First-principles data

Calculations on Ga2IrRu (P4/mmm) with PBEsol+DMFT yield an electronic heat capacity coefficient γ of 2.848 mJ/(mol K²).

With PBEsol+DMFT, we obtain for SmNi2P2 (Fmmm) (+3% biaxial strain in the (001) plane) an electronic heat capacity coefficient γ of 4.555 mJ/(mol K²).

With PBEsol+DMFT, we obtain for ZrNiSi (I4/mmm) an electronic heat capacity coefficient γ of 6.189 mJ/(mol K²).

With PBEsol+DMFT, we obtain for the CoIrGe4(101) surface (P4/mmm) (6.6 Å thick film) an electronic heat capacity coefficient γ of 11.328 mJ/(mol K²).